Simulation summary

orthorhombic CoP by LDA -> spin moment of Co 0.00 μB